Computed values

ScCr2AlO6 in R3 was studied in PBEsol+DMFT, where its long-time d-shell moment in the paramagnet (maximum over sites) equals 2.915 μB and its largest instantaneous d-shell magnetic moment equals 3.060 μB.
YNi2Ga in P63/mmc was studied in PBEsol+DMFT, where its long-time d-shell moment in the paramagnet (maximum over sites) equals 0.050 μB, its largest instantaneous d-shell magnetic moment equals 0.990 μB and its m*/m_band equals 1.170.
CaPd4O8 in R-3m was studied in PBEsol+DMFT, where its long-time d-shell moment in the paramagnet (maximum over sites) equals 1.582 μB and its largest instantaneous d-shell magnetic moment equals 1.689 μB.
Na2PdF3Cl in Amm2 was studied in PBEsol+DMFT, where its long-time d-shell moment in the paramagnet (maximum over sites) equals 0.023 μB and its largest instantaneous d-shell magnetic moment equals 0.775 μB.
Ta2MnAu9 in P4/mmm was studied in PBEsol+DMFT, where its long-time d-shell moment in the paramagnet (maximum over sites) equals 3.832 μB and its largest instantaneous d-shell magnetic moment equals 3.892 μB.
MnP-type RuP was studied in PBEsol+DMFT, where its long-time d-shell moment in the paramagnet (maximum over sites) equals 0.150 μB, its largest instantaneous d-shell magnetic moment equals 1.452 μB and its m*/m_band equals 1.232.
Within PBEsol+DMFT, the Pd5Ni7(100) surface in C2/m (5.8 Å thick layer) is found to have a long-time d-shell moment in the paramagnet (maximum over sites) of 0.918 μB and a largest instantaneous d-shell magnetic moment of 1.053 μB.
Within PBEsol+DMFT, LaYNi2 in Pm is found to have a long-time d-shell moment in the paramagnet (maximum over sites) of 0.037 μB, a largest instantaneous d-shell magnetic moment of 1.002 μB and a m*/m_band of 1.125.